Simulation summary

[r²SCAN+rVV10] Br₆Li₂Np (P-31c): VB1–VB2 splitting in the spin channel of the VBM = 0.00 eV
[r²SCAN+U] ZrVO4 (P21/c): VB1–VB2 splitting in the spin channel of the VBM = 0.00 eV
[r²SCAN+rVV10] AgBr₅Np (C2/c): VB1–VB2 splitting in the spin channel of the VBM = 0.04 eV
[r2SCAN meta-GGA] Ag2PdIrF8 (P-1): VB1–VB2 splitting in the spin channel of the VBM = 0.00 eV
[r²SCAN+U+rVV10] Br₆MoTl (P-1): VB1–VB2 splitting in the spin channel of the VBM = 0.00 eV
[r2SCAN meta-GGA] CsBiCuF6 (P1): VB1–VB2 splitting in the spin channel of the VBM = 0.49 eV, ΔE to VB top of opposite spin = 0.51 eV
[r2SCAN meta-GGA] Cs₂F₁₂Hg₃Rb (C2): VB1–VB2 splitting in the spin channel of the VBM = 0.00 eV
[r²SCAN+U] Co₂F₂MgO₈P₂ (P-1): VB1–VB2 splitting in the spin channel of the VBM = 0.01 eV